crystal  symmetry  functional  remark  top optical phonon [cm-1]
cubic TiTe2  Fd-3m  CHGNet 0.3.0 (machine-learned potential)  without LO-TO splitting  183